Sc2Mg2Ag2AuIn [P-4m2] was studied in r2SCAN meta-GGA, where its hyperbolic bandwidth equals 0.00 eV and its average imaginary part of the interband relative permittivity (800–2500 nm) equals 38.

copper peroxide (CuO2) [I41/amd] was studied in SevenNet-0 (machine-learned potential) (remark: doubtful: it includes the strain energy of another functional's geometry), where its E_f equals -0.06 eV atom⁻¹.

Within r2SCAN meta-GGA, Hf2Pt3 [I4/mmm] is found to have a volume of 17.6 Å³ per atom.

C13H10Cl2N2O [P-1] was studied in HSE06 hybrid DFT, where its computed band gap E_g equals 3.46 eV.

Within r2SCAN meta-GGA, melt-quenched amorphous cobalt-yttrium-iron (60 at.% Co, 22 at.% Y and 18 at.% Fe) (remark: a learned potential made the glass) is found to have a constant-volume specific heat (harmonic approximation, 500 K) of 0.375 J/g·K and a constant-volume specific heat (harmonic approximation, 600 K) of 0.378 J/g·K.

The (110) surface of RbK2LiGe2Si2 [Pmmn] was studied in r2SCAN meta-GGA, where its surface energy σ equals 0.24 J/m2.

Au3PoO6 [C2/m] was studied in r2SCAN meta-GGA, where its ΔE to next VB (same spin) equals 0.98 eV.

Within r2SCAN meta-GGA, LaY2Rh2 [Cmcm] is found to have an unscreened Drude ħω_p of 3.13 eV, a minimum unscreened plasma energy over polarizations of 2.61 eV, a lowest plasmon excitation energy of 11.14 eV, an opaque-surface solar absorptance α_sol of 46 %, a luminous transmittance of a 10 nm thick film of 25 % and a hyperbolic bandwidth of 0.00 eV.

Nb15MoO41 [C2] was studied in r2SCAN meta-GGA, where its d_NN(Mo–O) equals 1.76 Å and its d_NN(Nb–O) equals 1.79 Å.

Within r2SCAN meta-GGA, a random alloy of AuAl0.476In1.524 [Fm-3m] is found to have a volume of 22.2 Å³ per atom.

Within r²SCAN+U, RaMnOsO6 [C2] is found to have a net magnetization of 0.00 μB/atom.

Within PET-MAD-S 1.6 (machine-learned potential), In2AlGaSe4 [I-42m] (using the In2AlGaTe4 cell parameters) is found to have a minimum optical phonon frequency ω_min at the Γ point (imaginary modes negative) of -45.16 cm-1.

Within a dielectric-dependent hybrid + spin-orbit coupling, the junction between β-Al0.25Ga1.75O3 and β-In0.25Ga1.75O3, pseudomorphic on β-Ga2O3(010) is found to have a band offset CBM(second layer) − CBM(first layer) of -0.458 eV, a computed E_g(first layer) of 5.240 eV and a computed E_g(second layer) of 4.846 eV.

PbSnSe2 [R3m] was studied in HSE06 hybrid DFT, where its computed smallest direct band-gap energy E_g,dir equals 0.47 eV, its mass per unit volume equals 7.00 g/cm3 and its E_hull (compound itself excluded from the hull) equals 27 meV/atom.

Sr2Pd2Zn [Immm] was studied in r2SCAN meta-GGA, where its volume equals 24.0 Å³ per atom.

Holes in AgZnInSe3 [Cm] was studied in HSE06 + spin-orbit coupling, where its thermoelectric power (TEP) at 900 K with doping of 1e+18 per cubic centimetre equals 595 uV/K, its thermoelectric power (TEP) at 900 K with doping of 1e+19 per cubic centimetre equals 463 uV/K, its thermoelectric power (TEP) at 900 K with doping of 1e+20 per cubic centimetre equals 266 uV/K and its thermoelectric power (TEP) at 900 K with doping of 1e+21 per cubic centimetre equals 88 uV/K.